tetragonal Sn4CuRh (I41/amd, No. 141)
functional: r2SCAN
absorption of a small sphere in water (400 to 700 nm): 13 μm²/μm³
absorption of a small sphere in water (700 to 1350 nm): 4.1 μm²/μm³

trigonal Al6PtY2 (P-3m1, No. 164)
functional: r2SCAN
absorption of a small sphere in water (400 to 700 nm): 14 μm²/μm³
absorption of a small sphere in water (700 to 1350 nm): 4.8 μm²/μm³

tetragonal PdNi2Cr (P4/mmm, No. 123)
functional: r2SCAN
absorption of a small sphere in water (400 to 700 nm): 17 μm²/μm³
absorption of a small sphere in water (700 to 1350 nm): 4.1 μm²/μm³

hexagonal Al3Th (P63/mmc, No. 194)
functional: r2SCAN
absorption of a small sphere in water (400 to 700 nm): 12 μm²/μm³
absorption of a small sphere in water (700 to 1350 nm): 3.2 μm²/μm³

orthorhombic Al5CoSc3 (Amm2, No. 38)
functional: r2SCAN
absorption of a small sphere in water (400 to 700 nm): 14 μm²/μm³
absorption of a small sphere in water (700 to 1350 nm): 4.9 μm²/μm³

orthorhombic Pt2Ir2La3Ge4 (Immm, No. 71)
functional: r2SCAN
absorption of a small sphere in water (400 to 700 nm): 14 μm²/μm³
absorption of a small sphere in water (700 to 1350 nm): 6.3 μm²/μm³

orthorhombic Al9Cu2Ca3 (Immm, No. 71)
functional: r2SCAN
absorption of a small sphere in water (400 to 700 nm): 12 μm²/μm³
absorption of a small sphere in water (700 to 1350 nm): 4.7 μm²/μm³

monoclinic Pt6Pd5Hf (P2/m, No. 10)
functional: r2SCAN
absorption of a small sphere in water (400 to 700 nm): 15 μm²/μm³
absorption of a small sphere in water (700 to 1350 nm): 3.1 μm²/μm³

GaSnS3 (P21)
functional: r2SCAN+rVV10
absorption of a small sphere in water (400 to 700 nm): 5.3 μm²/μm³
absorption of a small sphere in water (700 to 1350 nm): 4.2 μm²/μm³

YRuZn (Imma)
functional: r2SCAN
absorption of a small sphere in water (400 to 700 nm): 16 μm²/μm³
absorption of a small sphere in water (700 to 1350 nm): 4.8 μm²/μm³

YAg6Zn6 (Immm)
functional: r2SCAN
absorption of a small sphere in water (400 to 700 nm): 22 μm²/μm³
absorption of a small sphere in water (700 to 1350 nm): 2.6 μm²/μm³

orthorhombic Mo5V6Ta (Cmmm, No. 65)
functional: r2SCAN
absorption of a small sphere in water (400 to 700 nm): 10 μm²/μm³
absorption of a small sphere in water (700 to 1350 nm): 4.3 μm²/μm³

hexagonal Ni3MgGe2 (P63/mmc, No. 194)
functional: r2SCAN
absorption of a small sphere in water (400 to 700 nm): 20 μm²/μm³
absorption of a small sphere in water (700 to 1350 nm): 6.1 μm²/μm³

rhombohedral Zn2Ni2NbTi2 (R-3m, No. 166)
functional: r2SCAN
absorption of a small sphere in water (400 to 700 nm): 13 μm²/μm³
absorption of a small sphere in water (700 to 1350 nm): 5.1 μm²/μm³

Mg2InGa (Fm-3m)
functional: r2SCAN
absorption of a small sphere in water (400 to 700 nm): 9.3 μm²/μm³
absorption of a small sphere in water (700 to 1350 nm): 0.40 μm²/μm³

rhombohedral HfSrAs2 (R3m, No. 160)
functional: r2SCAN+rVV10
absorption of a small sphere in water (400 to 700 nm): 15 μm²/μm³
absorption of a small sphere in water (700 to 1350 nm): 4.1 μm²/μm³

NbPd2Al3 (P4/mmm)
functional: r2SCAN
absorption of a small sphere in water (400 to 700 nm): 17 μm²/μm³
absorption of a small sphere in water (700 to 1350 nm): 5.2 μm²/μm³

tetragonal IrRhBaGe2 (I-4m2, No. 119)
functional: r2SCAN
absorption of a small sphere in water (400 to 700 nm): 17 μm²/μm³
absorption of a small sphere in water (700 to 1350 nm): 5.5 μm²/μm³

hexagonal Ta2ScB6 (P6/mmm, No. 191)
functional: r2SCAN
absorption of a small sphere in water (400 to 700 nm): 16 μm²/μm³
absorption of a small sphere in water (700 to 1350 nm): 5.9 μm²/μm³

tetragonal Rh6Sr2As5 (I4/mmm, No. 139)
functional: r2SCAN
absorption of a small sphere in water (400 to 700 nm): 20 μm²/μm³
absorption of a small sphere in water (700 to 1350 nm): 6.1 μm²/μm³

tetragonal NiCa2AsN (P4/mmm, No. 123)
functional: r2SCAN
absorption of a small sphere in water (400 to 700 nm): 25 μm²/μm³
absorption of a small sphere in water (700 to 1350 nm): 3.5 μm²/μm³

monoclinic Sc6P3Se2S (C2/m, No. 12)
functional: r2SCAN
absorption of a small sphere in water (400 to 700 nm): 12 μm²/μm³
absorption of a small sphere in water (700 to 1350 nm): 17 μm²/μm³

tetragonal GaGe2Si (I-42d, No. 122)
functional: r2SCAN
absorption of a small sphere in water (400 to 700 nm): 13 μm²/μm³
absorption of a small sphere in water (700 to 1350 nm): 14 μm²/μm³

trigonal In2Pt3NiY2 (P3m1, No. 156)
functional: r2SCAN
absorption of a small sphere in water (400 to 700 nm): 23 μm²/μm³
absorption of a small sphere in water (700 to 1350 nm): 5.7 μm²/μm³